Computed values

DFT (LDA) predicts that WSi (P4/nmm, No. 129) has a unit-cell volume of 55.10 Å³, a number of formula units Z of 2 and a volume per atom of 13.78 Å³.
DFT-PBE gives cubic perovskite TiCaO3 a unit cell volume of 58.72 Å³, a number of atoms in the cell of 5 and a volume per atom of 11.74 Å³.
DFT-PBEsol gives half-Heusler MnNiSb (F-43m, No. 216) a unit cell volume (12 atoms) of 197.1 Å³.
DFT (LDA) predicts that Al2Ga4P3Sb3 (Cm, No. 8) has a conventional cell volume of 566.9 Å³, a number of formula units Z of 2 and a volume per atom of 23.62 Å³.
r2SCAN+U+rVV10 predicts that MnPmCsBr6 (P312, No. 149) has a unit cell volume of 355.1 Å³ and a number of formula units Z of 1.
DFT-PBEsol predicts that Ca5Sr4Ba4 (I4/m, No. 87) has a unit-cell volume of 1293 Å³ and a number of atoms in the cell of 26.
SevenNet-0+D3(BJ) (machine-learned potential) gives Sb2OSTe (C2/m, No. 12) a volume of the unit cell of 475.8 Å³, a number of formula units Z of 4 and a volume per atom of 23.79 Å³.
DFT-r2SCAN gives Y2RhIrGe2 (Pmc21) a conventional cell volume (Z = 2) of 224.3 Å³.
DFT (LDA) predicts that SiSn (I213, No. 199) has a unit cell volume (16 atoms) of 366.2 Å³ and a volume per atom of 22.89 Å³.
PET-MAD-S 1.6 (machine-learned potential) gives Al2ZnZr3 (P4/mmm, No. 123) a unit cell volume of 113.1 Å³ and a number of formula units Z of 1.
r2SCAN+rVV10 predicts that NiCsI3 (Pm-3m, No. 221) has a unit cell volume (5 atoms) of 172.5 Å³.
DFT-PBEsol gives Ti3ZrHf4O4 (Cm, No. 8) a unit cell volume of 334.9 Å³ and a number of formula units Z of 2.
MACE-MPA-0 (machine-learned potential) predicts that Zr2Sc2O7 (Fd-3m, No. 227) has a conventional cell volume (Z = 8) of 1098 Å³.
DFT-r2SCAN predicts that CsH3FPO4 (Pbca, No. 61) has a conventional cell volume (Z = 8) of 1105 Å³ and a volume per atom of 13.81 Å³.
DFT-PBEsol gives ZnO (R3m) a cell volume V (hexagonal axes, 30 atoms) of 353.2 Å³.
DFT-r2SCAN gives In2Mg2LaBa (P-3m1, No. 164) a unit cell volume (Z = 1) of 193.3 Å³.
GFN1-xTB (tight binding) gives WSeS (C2/m, No. 12) (remark: doubtful: it relaxed to a cell whose proportions differ from the given one's by over 8%) a unit-cell volume (12 atoms) of 215.3 Å³.
PET-OMAD-S (machine-learned potential) gives Pb2SeTe (P-3m1, No. 164) a unit-cell volume (16 atoms) of 611.2 Å³.
PET-OMat-S+D3(BJ) (machine-learned potential) predicts that Mg5PbTeSSe4 (Cm, No. 8) has a cell volume (Z = 2) of 676.4 Å³.
SevenNet-l3i5 (machine-learned potential) predicts that SnMg4S3Te2 (I4mm, No. 107) has a unit cell volume of 459.8 Å³, a number of formula units Z of 2 and a volume per atom of 22.99 Å³.
DFT (LDA) gives Y3GaN4 (P3m1, No. 156) (remark: doubtful: it relaxed to a cell whose proportions differ from the given one's by over 8%) a cell volume of 122.3 Å³ and a number of formula units Z of 1.
GFN1-xTB (tight binding) predicts that TiO (P-62m) has a cell volume V of 60.53 Å³ and a number of atoms in the cell of 6.
LAK predicts that half-Heusler NiTiSb has a unit cell volume (Z = 4) of 214.6 Å³.
SevenNet-l3i5 (machine-learned potential) gives L11 PtCu (R-3m) a conventional cell volume (hexagonal axes) of 84.09 Å³ and a number of formula units Z of 3.